First-principles data

- K2AgU2Se6 (C2/m): r²SCAN+rVV10 density of states effective mass for electrons 2.9 m_0, effective density of states in the conduction band at 300 K 1.2e+20 per cm³, energy offset of the next same-spin conduction band 0.02 eV, absolute energy difference between the majority- and minority-spin conduction band edges 1.06 eV, hole effective mass 1.5 m_0, hole DOS mass mdh 1.9 m_0
- CuCrSnS4 (Imma): r2SCAN density of states effective mass for electrons 0.61 m_0, effective density of states in the conduction band at 300 K 1.2e+19 per cm³, energy offset of the next same-spin conduction band 0.13 eV, hole effective mass 1.3 m_0, hole DOS mass mdh 1.8 m_0, NV (300 K) 5.8e+19 per cm³